DFT results

crystal  space group  method  Fermi-level density of states [per eV per atom]
ZnIr2Si  Cmcm  DFT (r2SCAN)  0.45